Calculated properties

Within DFT (r2SCAN), YTi6Sn4 (space group #166) is found to have a nearest neighbours (Ti–Ti) of 2.81 Å, a nearest neighbours (Ti–Sn) of 2.87 Å and a nearest neighbours (Y–Sn) of 2.95 Å.
Within hybrid DFT (HSE06), CsCdBiCl6 (space group #149) is found to have a theoretical smallest direct gap of 5.099 eV, a shear modulus (Hill average) of 4.81 GPa, a Young's modulus (Hill average) of 12.84 GPa, an elastic constant C11 of 25.82 GPa, an elastic constant C12 of 14.84 GPa and an elastic constant C13 of 8.77 GPa.
Heusler Pd2HfIn was studied in LAK, where its volume equals 18.4 Å³ per atom.
CaYAg2Ga4 (space group Amm2) (-4.5% uniaxial strain along [100], other dimensions held) was studied in DFT-PBEsol, where its density of states within about 0.2 eV of the Fermi level equals 0.279 states/eV per atom, its energy relative to the unstrained cell equals 17.55 meV/atom and its uniaxial stress, positive in tension equals -6.643 GPa.
Within hybrid DFT (HSE06), a nitrogen atom occupying a selenium lattice site (N_Se) in AgCuGa2Te2Se2 (space group #5) is found to have a transition level above valence band (0/-1) of 0.04 eV and a transition level below conduction band (0/-1) of 1.15 eV.
Within DFT-PBEsol, Ag2In2STe3 (space group C2) (at 3 GPa) is found to have a hole mass (harmonic mean over directions) of 0.127 m_e.
Within DFT (r2SCAN), CeCuGe (space group #194) is found to have a plasma frequency of 1.47 eV, a rms Fermi velocity of 3.02 ×10⁵ m/s, a resistivity times mean free path of 84.5 ×10⁻¹⁶ Ω m², a lowest plasma frequency of 0.73 eV, a highest plasma frequency of 1.73 eV and a resistivity times mean free path along best axis of 64.3 ×10⁻¹⁶ Ω m².
FrRbTeF6 (space group #143) was studied in DFT (r2SCAN), where its volume equals 19.2 Å³ per atom.
Within DFT-PBEsol, MgTaPt2 (space group #123) is found to have a bulk modulus of 179 GPa.
IrSbTe (space group #14) was studied in r2SCAN shifted to the HSE06 gap, where its theoretical onset above band gap equals 1.12 eV, its onset of direct absorption at 10 per μm equals 1.93 eV, its direct absorption at 589 nm equals 18 per μm and its efficiency of an ideal solar cell 0.5 μm thick by direct absorption equals 5.3 %.
Within r2SCAN shifted to the HSE06 gap, Na4SrCl6 (space group #63) is found to have a refractive index at 589 nm (along a) of 1.65, a refractive index at 589 nm (along b) of 1.64 and a refractive index at 589 nm (along c) of 1.64.
Within hybrid DFT (HSE06), the tellurium–hydrogen complex (Te_As–H_i) in zinc-blende GaAs (space group #216) is found to have a binding energy (positive if they attract) (Te_As(+1) + H_i(+1) → Te_As–H_i(+2)) of -0.39 eV and a binding energy (positive if they attract) (Te_As(+1) + H_i(-1) → Te_As–H_i(0)) of 0.78 eV.
Ba3Ga2As4 (space group #12) was studied in r2SCAN+rVV10, where its theoretical band gap equals 0.00 eV.
The (100) surface of NbIrSi (space group #62) (Nb termination above Ir) was studied in DFT (r2SCAN), where its surface energy equals 3.21 J/m².
Within hybrid DFT (HSE06), CsRb2VTe4 (space group #36) is found to have a theoretical least direct gap of 1.57 eV.
Within r2SCAN+rVV10, Ag2MgSiTe4 (space group #121) is found to have a hole mass (in the ab plane) of 0.62 m_e and a hole mass (along c) of 0.58 m_e.